## Na2ZnSnS4 (Pc)
r²SCAN+rVV10 results
highest AO figure of merit for longitudinal acoustic waves: 13.86 10⁻¹⁵ s³/kg
maximum Brillouin figure of merit n⁷p²/(ρv): 337.3 10⁻⁹ m² s/kg

## hafnium oxide (HfO2) (P42/nmc)
r2SCAN results
highest AO figure of merit for longitudinal acoustic waves: 1.32 10⁻¹⁵ s³/kg
maximum Brillouin figure of merit n⁷p²/(ρv): 67.8 10⁻⁹ m² s/kg
pressure coefficient of the mean refractive index: 1.23 10⁻³ per GPa
max. stress optical coefficient (SOC): 4.12 per TPa

## Ca3AlAs3 (Pnma)
r2SCAN results
highest AO figure of merit for longitudinal acoustic waves: 11.00 10⁻¹⁵ s³/kg
maximum Brillouin figure of merit n⁷p²/(ρv): 408.1 10⁻⁹ m² s/kg
pressure coefficient of the mean refractive index: 7.79 10⁻³ per GPa
max. stress optical coefficient (SOC): 16.02 per TPa

## wurtzite-stannite copper zinc germanium sulfide
r²SCAN+rVV10 results
highest AO figure of merit for longitudinal acoustic waves: 19.13 10⁻¹⁵ s³/kg
maximum Brillouin figure of merit n⁷p²/(ρv): 103.3 10⁻⁹ m² s/kg
pressure coefficient of the mean refractive index: -6.20 10⁻³ per GPa
max. stress optical coefficient (SOC): 27.4 per TPa

## Ca10AlTi8NbSi10O50 (P-1)
r²SCAN+rVV10 results
highest AO figure of merit for longitudinal acoustic waves: 0.39 10⁻¹⁵ s³/kg
maximum Brillouin figure of merit n⁷p²/(ρv): 65.4 10⁻⁹ m² s/kg
pressure coefficient of the mean refractive index: 0.91 10⁻³ per GPa
max. stress optical coefficient (SOC): 7.80 per TPa